HSE06 predicts that triclinic C12H20Ca2CuN6O22 (P-1) has a calculated E_g^dir of 3.97 eV.

HSE06 predicts that monoclinic BaAg2GeSe3S (Cm) has a calculated E_g^dir of 1.49 eV and a calculated SOC-corrected band gap of 1.05 eV.

HSE06 gives monoclinic Mn3O5F (C2/m) a calculated E_g^dir of 0.59 eV.

r2SCAN gives monoclinic CaHgF5 (C2/c) a calculated E_g^dir of 0.36 eV and a calculated SOC-corrected band gap of 0.35 eV.

HSE06 predicts that orthorhombic KNaCdTe2 (Pnma) has a calculated E_g^dir of 2.10 eV.

HSE06 gives monoclinic Li2TlRhF6 (C2/c) a calculated E_g^dir of 4.31 eV, a calculated SOC-corrected band gap of 4.13 eV and a calculated SOC-corrected minimum direct gap of 4.24 eV.

HSE06 predicts that C13H13BrO3S (P-1) has a calculated E_g^dir of 4.39 eV and a calculated SOC-corrected band gap of 4.37 eV.

HSE06 gives cubic SrPd3Hf4O12 (Im-3) a calculated E_g^dir of 2.98 eV, a calculated SOC-corrected band gap of 2.98 eV and a calculated SOC-corrected minimum direct gap of 2.98 eV.

HSE06 gives trigonal LuAlTeO6 (P312) a calculated E_g^dir of 5.71 eV, a calculated density of 6.81 g/cc and a formation energy with respect to competing phases of -15 meV atom⁻¹.

G0W0@PBE predicts that gamma-Bi2WO6 (using the r²SCAN-relaxed structure) has a calculated E_g^dir of 3.58 eV.

HSE06 predicts that monoclinic K2Ti(O2)F4·H2O (P21/c) has a calculated E_g^dir of 4.52 eV and a calculated SOC-corrected band gap of 4.51 eV.

r2SCAN+U gives orthorhombic Cu2MnGeO4 (C222) a calculated E_g^dir of 1.63 eV.